Calculated properties

According to HSE06+D3, monoclinic Mg₇Ga₈SnSe₁₂S₈ (#6) (no spin) has a calculated band gap of 0.3 eV.

At the GGA-PBEsol level, tetragonal RbGaTe₂ (#140) shows a volume of 33 Å³/atom.

At the r²SCAN level, Nb5Ga4 (P63/mcm) shows a resistivity times mean free path along worst axis of 28.4 ×10⁻¹⁶ Ω m².

At the r²SCAN + spin-orbit coupling level, electron transport in tetragonal Zn₂TeSe (#115) shows a highest power factor over relaxation time (with a coefficient of at least 100 microvolt per K, 600 K) of 3.8 ×10¹⁰ W/(m K² s) and a highest power factor over relaxation time (with a coefficient of at least 100 microvolt per K, 900 K) of 8.7 ×10¹⁰ W/(m K² s).